Calculated properties

According to r²SCAN, Cu5Au6Si in Immm has a field gradient Vzz (Si) of -0.33 ×10²¹ V/m² and a field gradient's asymmetry (Si) of 0.71. At the r²SCAN level, TiPd4Au4 in I4/mmm shows a field gradient Vzz (Ti) of -1.18 ×10²¹ V/m², a field gradient's asymmetry (Ti) of 0.00, a quadrupole coupling size (Ti) of 7.02 MHz, a highest NQR line (Ti) of 1.50 MHz, a field gradient Vzz (Pd) of -6.22 ×10²¹ V/m² and a field gradient's asymmetry (Pd) of 0.38. According to r²SCAN, Ti2CuGa2 in P4/mbm has a field gradient Vzz (Ti) of -3.61 ×10²¹ V/m², a field gradient's asymmetry (Ti) of 0.27, a quadrupole coupling size (Ti) of 21.5 MHz, a highest NQR line (Ti) of 4.58 MHz, a field gradient Vzz (Cu) of -1.91 ×10²¹ V/m² and a field gradient's asymmetry (Cu) of 0.00. At the r²SCAN level, AgLi2NaS2 in Ibam shows a field gradient Vzz (Na) of -0.52 ×10²¹ V/m², a field gradient's asymmetry (Na) of 0.07, a quadrupole coupling size (Na) of 1.31 MHz, a highest NQR line (Na) of 0.654 MHz, a field gradient Vzz (Li) of -0.086 ×10²¹ V/m² and a field gradient's asymmetry (Li) of 0.34. At the r²SCAN level, Al2PtCo in P4/mmm shows a field gradient Vzz (Co) of 1.23 ×10²¹ V/m², a quadrupole coupling size (Co) of 12.5 MHz, a highest NQR line (Co) of 2.69 MHz, a field gradient Vzz (Al) of 0.07 ×10²¹ V/m² and a field gradient's asymmetry (Al) of 0.01. At the r²SCAN level, LuSeO3Cl in Pnma shows a field gradient Vzz (Cl) of 6.37 ×10²¹ V/m², a field gradient's asymmetry (Cl) of 0.29, a quadrupole coupling size (Cl) of 12.6 MHz and a highest NQR line (Cl) of 6.38 MHz. According to r²SCAN, Ni6Y2B in Fm-3m has a field gradient Vzz (Y) of 0.00 ×10²¹ V/m², a field gradient Vzz (Ni) of -1.92 ×10²¹ V/m², a field gradient's asymmetry (Ni) of 0.00, a quadrupole coupling size (Ni) of 7.54 MHz, a highest NQR line (Ni) of 3.77 MHz and a field gradient Vzz (B) of 0.00 ×10²¹ V/m². According to r2SCAN+rVV10, C12H8Br2N2O2 in P2_1/c has a field gradient Vzz (O) of 24.1 ×10²¹ V/m², a field gradient's asymmetry (O) of 0.55, a quadrupole coupling size (O) of 14.9 MHz, a highest NQR line (O) of 4.25 MHz, a field gradient Vzz (N) of -6.13 ×10²¹ V/m² and a field gradient's asymmetry (N) of 0.71. At the r²SCAN level, L12 Pt3Pb in Pm-3m shows a field gradient Vzz (Pb) of 0.00 ×10²¹ V/m². According to r2SCAN+rVV10, Au2BaGeSe2S2 in C2 has a field gradient Vzz (Ba) of -7.16 ×10²¹ V/m², a field gradient's asymmetry (Ba) of 0.65, a quadrupole coupling size (Ba) of 40.8 MHz, a highest NQR line (Ba) of 21.8 MHz and a field gradient Vzz (Ge) of 1.02 ×10²¹ V/m². According to r²SCAN, B2CS in I-42d has a field gradient Vzz (S) of -1.56 ×10²¹ V/m², a field gradient's asymmetry (S) of 0.00, a quadrupole coupling size (S) of 2.61 MHz and a highest NQR line (S) of 1.31 MHz. According to r²SCAN, Ga2Ir3Mn in Cmmm has a field gradient Vzz (Mn) of 1.12 ×10²¹ V/m², a field gradient's asymmetry (Mn) of 0.09, a quadrupole coupling size (Mn) of 8.93 MHz and a highest NQR line (Mn) of 2.67 MHz. At the r2SCAN+rVV10 level, Cs2OsCl6 in Fm-3m shows a field gradient Vzz (Cs) of -1.24 ×10²¹ V/m², a field gradient's asymmetry (Cs) of 0.00, a quadrupole coupling size (Cs) of 0.103 MHz, a highest NQR line (Cs) of 0.022 MHz, a field gradient Vzz (Cl) of 17.5 ×10²¹ V/m² and a field gradient's asymmetry (Cl) of 0.20. At the r²SCAN level, ZnPd3 in Pmmn shows a field gradient Vzz (Zn) of 0.39 ×10²¹ V/m², a field gradient's asymmetry (Zn) of 0.07, a quadrupole coupling size (Zn) of 1.15 MHz and a highest NQR line (Zn) of 0.345 MHz. According to r²SCAN, TlYBi2O6 in R3 has a field gradient Vzz (Tl) of 20.1 ×10²¹ V/m², a field gradient's asymmetry (Tl) of 0.00, a field gradient Vzz (Y) of 7.53 ×10²¹ V/m² and a field gradient's asymmetry (Y) of 0.00. According to r²SCAN, TiHfK2O5 in Cmc2_1 has a field gradient Vzz (Hf) of 20.3 ×10²¹ V/m², a field gradient's asymmetry (Hf) of 0.89, a quadrupole coupling size (Hf) of 1651 MHz, a highest NQR line (Hf) of 324 MHz, a field gradient Vzz (Ti) of -2.89 ×10²¹ V/m² and a field gradient's asymmetry (Ti) of 0.71. According to r²SCAN, La5Ni2Al3 in Cmcm has a field gradient Vzz (Ni) of 7.79 ×10²¹ V/m², a field gradient's asymmetry (Ni) of 0.11, a quadrupole coupling size (Ni) of 30.5 MHz and a highest NQR line (Ni) of 15.3 MHz. According to r²SCAN, Cs2Pb(OH)6 in R-3 has a field gradient Vzz (O) of -11.9 ×10²¹ V/m², a field gradient's asymmetry (O) of 0.89, a quadrupole coupling size (O) of 7.36 MHz, a highest NQR line (O) of 1.98 MHz, a field gradient Vzz (H) of 3.95 ×10²¹ V/m² and a field gradient's asymmetry (H) of 0.04. At the r²SCAN level, ZnHf2B2 in Cmmm shows a field gradient Vzz (Hf) of -8.20 ×10²¹ V/m², a field gradient's asymmetry (Hf) of 0.37, a quadrupole coupling size (Hf) of 668 MHz, a highest NQR line (Hf) of 141 MHz, a field gradient Vzz (Zn) of 1.86 ×10²¹ V/m² and a field gradient's asymmetry (Zn) of 0.24. According to r²SCAN, ZnPd8P2 in C2/m has a field gradient Vzz (Zn) of 1.62 ×10²¹ V/m², a field gradient's asymmetry (Zn) of 0.85, a quadrupole coupling size (Zn) of 4.77 MHz, a highest NQR line (Zn) of 1.29 MHz, a field gradient Vzz (P) of -1.55 ×10²¹ V/m² and a field gradient's asymmetry (P) of 0.87. According to r2SCAN+rVV10, CeFrS2 in R-3m has a field gradient Vzz (Fr) of -37.9 ×10²¹ V/m², a field gradient's asymmetry (Fr) of 0.00, a field gradient Vzz (S) of 0.27 ×10²¹ V/m², a field gradient's asymmetry (S) of 0.00, a quadrupole coupling size (S) of 0.461 MHz and a highest NQR line (S) of 0.231 MHz. At the r²SCAN level, AuPt2Mn in I4/mmm shows a field gradient Vzz (Mn) of -1.44 ×10²¹ V/m², a field gradient's asymmetry (Mn) of 0.00, a quadrupole coupling size (Mn) of 11.5 MHz and a highest NQR line (Mn) of 3.44 MHz. According to r2SCAN+U, NiTlSO4 in P2_1/m has a field gradient Vzz (S) of 1.04 ×10²¹ V/m², a field gradient's asymmetry (S) of 0.96, a quadrupole coupling size (S) of 1.74 MHz and a highest NQR line (S) of 0.993 MHz. At the r2SCAN+rVV10 level, C28H28CdCl2N8 in P-1 shows a field gradient Vzz (Cd) of 5.46 ×10²¹ V/m², a field gradient's asymmetry (Cd) of 0.43, a field gradient Vzz (Cl) of 5.45 ×10²¹ V/m², a field gradient's asymmetry (Cl) of 0.05, a quadrupole coupling size (Cl) of 10.8 MHz and a highest NQR line (Cl) of 5.38 MHz. At the r²SCAN level, Zr2NiAs2 in P63/mmc shows a field gradient Vzz (Zr) of -0.83 ×10²¹ V/m², a field gradient's asymmetry (Zr) of 0.00, a quadrupole coupling size (Zr) of 3.51 MHz, a highest NQR line (Zr) of 1.05 MHz, a field gradient Vzz (Ni) of -1.79 ×10²¹ V/m² and a field gradient's asymmetry (Ni) of 0.00. According to r²SCAN, CrYS3 in Pnma has a field gradient Vzz (Y) of -1.01 ×10²¹ V/m², a field gradient's asymmetry (Y) of 0.79, a field gradient Vzz (Cr) of -2.04 ×10²¹ V/m², a field gradient's asymmetry (Cr) of 0.69, a quadrupole coupling size (Cr) of 7.40 MHz and a highest NQR line (Cr) of 3.98 MHz. According to r2SCAN+U+rVV10, MnPbNaCl6 in C2 has a field gradient Vzz (Mn) of -2.18 ×10²¹ V/m², a field gradient's asymmetry (Mn) of 0.05, a quadrupole coupling size (Mn) of 17.4 MHz and a highest NQR line (Mn) of 5.21 MHz. At the r²SCAN level, CuNi3 in Pmmn shows a field gradient Vzz (Cu) of 0.64 ×10²¹ V/m², a field gradient's asymmetry (Cu) of 0.77, a quadrupole coupling size (Cu) of 3.38 MHz and a highest NQR line (Cu) of 1.85 MHz. At the r²SCAN level, AlPr2Ge6 in C2/m shows a field gradient Vzz (Al) of -1.31 ×10²¹ V/m², a field gradient's asymmetry (Al) of 0.82, a quadrupole coupling size (Al) of 4.63 MHz and a highest NQR line (Al) of 1.26 MHz. At the r²SCAN level, AgHgRhF6 in P-31c shows a field gradient Vzz (Ag) of 3.19 ×10²¹ V/m², a field gradient's asymmetry (Ag) of 0.00, a field gradient Vzz (Rh) of -3.28 ×10²¹ V/m², a field gradient's asymmetry (Rh) of 0.00, a field gradient Vzz (F) of 12.3 ×10²¹ V/m² and a field gradient's asymmetry (F) of 0.93. At the r²SCAN level, Be3Fr2S4 in Ibam shows a field gradient Vzz (Fr) of -22.8 ×10²¹ V/m², a field gradient's asymmetry (Fr) of 0.11, a field gradient Vzz (S) of 3.47 ×10²¹ V/m², a field gradient's asymmetry (S) of 0.73, a quadrupole coupling size (S) of 5.82 MHz and a highest NQR line (S) of 3.16 MHz. According to r²SCAN, AgYBaO3 in P2_1/m has a field gradient Vzz (Y) of 8.79 ×10²¹ V/m² and a field gradient's asymmetry (Y) of 0.01.